{"formula": "Cs₂NaYH₆", "sg": "Fm3̄m", "xc": "r2SCAN+rVV10", "unit cell volume (Z = 4) [Å³]": 770.8}
{"formula": "tribarium diantimonide", "sg": "P3̄m1", "xc": "r2SCAN+rVV10", "volume of the unit cell [Å³]": 220.0, "number of atoms in the cell": 5}
{"formula": "L10 NbIr", "xc": "GGA-PBEsol", "cell volume V (2 atoms) [Å³]": 31.11}
{"formula": "V₄Mo₃Rh", "sg": "P4/mmm", "xc": "LDA", "cell volume V (Z = 1) [Å³]": 108.5}
{"formula": "TaNbAs₂P₂", "sg": "Cm", "xc": "PET-MAD-S 1.6 (machine-learned potential)", "cell volume V [Å³]": 410.9, "number of formula units Z": 4}
{"formula": "MgCo₃O₄", "sg": "Pm", "xc": "PET-OMat-S (machine-learned potential)", "unit-cell volume [Å³]": 98.36, "number of atoms in the cell": 8, "volume per atom [Å³]": 12.30}
{"formula": "MgCu2", "sg": "P6/mmm", "xc": "PBE+D3(BJ)", "unit cell volume (Z = 1) [Å³]": 41.10, "volume per atom [Å³]": 13.70}
{"formula": "CsBa₂(N₃)₅", "sg": "Pnma", "xc": "r²SCAN", "unit cell volume [Å³]": 1262, "number of formula units Z": 4}
{"formula": "Cu₄Mn₅F₁₈", "sg": "P2₁/c", "xc": "r²SCAN", "unit cell volume (Z = 2) [Å³]": 662.6}
{"formula": "La2CoSi2", "sg": "C2/m", "xc": "GGA-PBEsol", "conventional cell volume [Å³]": 427.7, "number of atoms in the cell": 20}
{"formula": "Fe2PtCu", "sg": "I4/mmm", "xc": "r²SCAN", "unit cell volume (Z = 2) [Å³]": 103.1}
{"formula": "ZnTiGa₂", "sg": "P4/mmm", "xc": "r²SCAN", "volume of the conventional unit cell (Z = 1) [Å³]": 59.38}
{"formula": "Cs₂KLa₃Te₆", "sg": "C2/m", "xc": "PET-MAD-S 1.6 (machine-learned potential)", "unit cell volume (Z = 2) [Å³]": 1012}
{"formula": "YbPd₃B", "sg": "Pm3̄m", "xc": "r2SCAN+rVV10", "cell volume (5 atoms) [Å³]": 77.10, "volume per atom [Å³]": 15.42}
{"formula": "MgTiN2", "sg": "R-3m", "xc": "r2SCANh", "unit cell volume (hexagonal axes, 12 atoms) [Å³]": 116.4}
{"formula": "PtCu3", "sg": "I4132", "xc": "r²SCAN", "unit cell volume (32 atoms) [Å³]": 404.2}
{"formula": "manganese monoboride", "sg": "Cmcm", "xc": "PET-OMat-S (machine-learned potential)", "unit cell volume [Å³]": 66.57, "number of atoms in the cell": 8}
{"formula": "Pb₂CdSnTe₄", "sg": "P2/m", "xc": "N12", "cell volume V [Å³]": 253.5, "number of atoms in the cell": 8}
{"formula": "TiFe₄Zn", "sg": "F4̄3m", "xc": "PET-OMat-S (machine-learned potential)", "volume of the unit cell [Å³]": 298.6, "number of formula units Z": 4, "volume per atom [Å³]": 12.44}
{"formula": "Fe₁₄CoNi", "sg": "Cmmm", "xc": "EAM (force field)", "volume of the unit cell [Å³]": 373.6, "number of formula units Z": 2}
{"formula": "BeMg2Se2Te", "sg": "P3m1", "xc": "HSE", "cell volume (Z = 1) [Å³]": 150.3}
{"formula": "Si₂CSn", "sg": "Fmm2", "xc": "LDA", "volume of the conventional unit cell [Å³]": 286.8, "number of atoms in the cell": 16}
{"formula": "Zr₄AsP₃", "sg": "P3̄m1", "xc": "r²SCAN", "volume of the unit cell [Å³]": 153.6, "number of formula units Z": 1}
{"formula": "Dy₂Mn₁₂P₇", "sg": "P6̄", "xc": "r²SCAN", "volume of the unit cell (Z = 1) [Å³]": 295.5}
{"formula": "zirconium germanate", "sg": "Cmmm", "xc": "GGA-PBEsol", "conventional cell volume [Å³]": 133.6, "number of atoms in the cell": 12}
{"formula": "Li₂TlPO₄", "sg": "I4̄2m", "xc": "r2SCAN+D4", "cell volume V (Z = 2) [Å³]": 197.5}
{"formula": "CaPd₄Al", "sg": "Cmmm", "xc": "r²SCAN", "volume of the unit cell (Z = 2) [Å³]": 211.0}
{"formula": "HfPt₂Zn", "sg": "P4/mmm", "xc": "r2SCAN+SOC", "conventional cell volume [Å³]": 64.20, "number of formula units Z": 1, "volume per atom [Å³]": 16.05}
{"formula": "AgAuIn₄", "sg": "P6̄m2", "xc": "r²SCAN", "unit cell volume [Å³]": 137.4, "number of atoms in the cell": 6}
{"formula": "iridium(III) sulfide", "sg": "Pbcn", "xc": "r2SCAN+rVV10", "unit cell volume [Å³]": 313.4, "number of formula units Z": 4, "volume per atom [Å³]": 15.67}
{"formula": "MgVF₅", "sg": "C2/c", "xc": "r2SCAN+U", "cell volume V (Z = 4) [Å³]": 343.0, "volume per atom [Å³]": 12.25}
{"formula": "BaPt₃Cu₂", "sg": "P6/mmm", "xc": "LDA", "cell volume (Z = 1) [Å³]": 103.0}